DFT-r2SCAN run on YPtAl2 (space group Cmcm) finished: theoretical density = 7.38 g/cm^3, E_hull (compound itself excluded from the hull) = -29 meV atom⁻¹, cohesive energy per atom = 5.33 eV atom⁻¹, D(EF) = 0.33 per eV per atom
r2SCAN+rVV10 run on Ga5Sb3Te3 (space group Pmm2) finished: theoretical density = 5.53 g/cm^3, E_hull (compound itself excluded from the hull) = 24 meV atom⁻¹, cohesive energy per atom = 3.10 eV atom⁻¹
DFT-r2SCAN run on a-Fe0.48Co0.22Si0.19B0.11 (remark: a learned potential made the glass) finished: density (d) = 7.067 g/cm^3, mean number of nearest neighbours = 12.115, average bond distance = 2.485 Å, formation energy = -0.079 eV atom⁻¹
DFT-r2SCAN run on Co6AlSi (space group P4/mmm) finished: theoretical density = 7.73 g/cm^3, E_hull (compound itself excluded from the hull) = 18 meV atom⁻¹, cohesive energy per atom = 4.82 eV atom⁻¹, D(EF) = 0.41 per eV per atom